Simulation summary

With PBE, we obtain for NaNi₂Ge₂ (I4/mmm) a unit-cell volume (Z = 2) of 165.6 Å³. With r2SCAN, we obtain for HgSnSe₂ (P4/mmm) a unit-cell volume (Z = 1) of 100.9 Å³.